First-principles data

## Ni8CoFe3 (space group #10)
EAM (force field) results
unit cell volume: 133.4 Å³
number of atoms in the cell: 12